Computed values

C15H15NO5 (P-1, triclinic) was studied in r2SCAN+rVV10, where its C 2p orbital occupancy per atom equals 2.7, its centre of gravity of the occupied C 2p states with respect to the top of the valence band equals -5.16 eV, its H 1s orbital occupancy per atom equals 0.6, its centre of gravity of the occupied H 1s states with respect to the top of the valence band equals -6.15 eV, its O 2p orbital occupancy per atom equals 4.7 and its centre of gravity of the occupied O 2p states with respect to the top of the valence band equals -3.85 eV.

amorphous Sb35Ag15Se50 was studied in r2SCAN+rVV10 (remark: a learned potential made the glass), where its specific heat capacity in the harmonic approximation at 100 K equals 0.201 J/g·K, its specific heat capacity in the harmonic approximation at 150 K equals 0.226 J/g·K, its specific heat capacity in the harmonic approximation at 200 K equals 0.237 J/g·K, its specific heat capacity in the harmonic approximation at 250 K equals 0.243 J/g·K, its specific heat capacity in the harmonic approximation at 300 K equals 0.246 J/g·K and its specific heat capacity in the harmonic approximation at 400 K equals 0.249 J/g·K.

Within r2SCAN+U, Bi2MgMnO6 (P21/c, monoclinic) is found to have a conduction-band density-of-states effective mass of 1.0 m_e, a conduction band effective density of states N_c at 300 K of 2.5e+19 cm⁻³, a gap to the next-higher conduction band in the same spin channel of 0.32 eV, an effective mass of holes of 1.4 m_e, an effective hole mass for density of states calculations of 1.6 m_e and a valence-band effective DOS at 300 K of 5.3e+19 cm⁻³.

Within DFT-HSE06, V_I^0 in CsICl6 (R-3m, rhombohedral) (periodic cell with 32 atoms) (remark: doubtful: the cell's symmetry or starting geometry may have kept it from a lower structure) is found to have a computed largest energy gap near the Fermi level of 0.795 eV, a computed energy gap between occupied and unoccupied states of 0.430 eV, a net magnetic moment of the simulation cell (spin only) of 5 Bohr magnetons and a largest atomic spin magnetic moment of 0.759 Bohr magnetons.

Within DFT-HSE06, BaHo2S4 (Pnma, orthorhombic) (remark: 4f levels left out) is found to have a computed smallest direct band-gap energy E_g,dir of 2.58 eV.

R-3 MgTiO3(0001) on Pnnm OsP2(010) was studied in r2SCAN+rVV10 with HSE06 band edges, where its barrier height for holes going from MgTiO3 to OsP2 equals -1.58 eV and its barrier height for electrons going from OsP2 to MgTiO3 equals 2.31 eV.

Within MACE-MPA-0 (machine-learned potential), RbInBiH (P3m1, trigonal) (remark: without LO-TO splitting) is found to have an ω_max(Γ) of 1336 1/cm.

Within r2SCAN+rVV10, CuZn(110) on In2O3(110) (bixbyite structure) (remark: this method failed a lab check: a work of adhesion's change between two substrates) is found to have an ideal work of separation of 1.57 J m-2, a work of adhesion (capped at twice the metal surface energy) of 1.57 J m-2 and a contact angle of 92 °.

MnSiO3 clinopyroxene was studied in r2SCAN+U, where its T_N equals 26 K, its molecular-field ordering temperature equals 65 K, its Curie–Weiss temperature equals -68 K, its spin-wave bandwidth equals 7.4 meV, its maximum spin-wave velocity equals 2.5 km/s and its spin-wave velocity along the slowest direction equals 0.90 km/s. Experiment gives MnSiO3 (rhodonite, P-1) a Néel temperature of 7 K. Experiment gives MnSiO3 (triclinic, P-1) a Curie-Weiss temperature of -45 K.

Sc2HfS4 (Cmmm) was studied in HSE12s, where its computed band gap equals 0.00 eV.

Cs2PtC2 (P-3m1, trigonal) was studied in HSE06 + spin-orbit coupling, where its intrinsic S_aa(900 K) equals -932 uV/K and its intrinsic Seebeck coefficient along the c axis at 900 K equals 132 uV/K.

Within DFT-r2SCAN, Hf2NiGe2 (C2/m, monoclinic) is found to have a Ni-site V_zz of 1.82 ×10²¹ V/m², a nickel electric field gradient (EFG) asymmetry parameter of 0.86, an unsigned quadrupole coupling constant (QCC) of Ni of 7.14 MHz and a highest-frequency Ni NQR line of 3.99 MHz.